NbTi₅C₃N₃ (P4mm) by PBEsol → volume of the unit cell (12 atoms) 117.8 Å³, volume per atom 9.816 Å³
AsSeBr (P63mc) by PBEsol+D3 → volume of the unit cell (6 atoms) 149.8 Å³
NiAl (P213) by SevenNet-0 (machine-learned potential) → volume of the unit cell 98.33 Å³, number of atoms in the cell 8
CsK₂Au₃Br₆ (C2/m) by r2SCAN+SOC → volume of the unit cell 1157 Å³, number of atoms in the cell 24
Na₂BaZnAs₂ (Pmc2₁) by r2SCAN → volume of the unit cell 314.3 Å³, number of formula units Z 2
In₄Al₂P₂Sb₃As (Pm) by PBEsol → volume of the unit cell (Z = 1) 337.7 Å³
TlPbI₃ (Pnma) by PET-MAD-S 1.6 (machine-learned potential) → volume of the unit cell 834.5 Å³, number of atoms in the cell 20
AgTa7S14 (P63/m) by r2SCAN → volume of the unit cell 903.8 Å³, number of atoms in the cell 44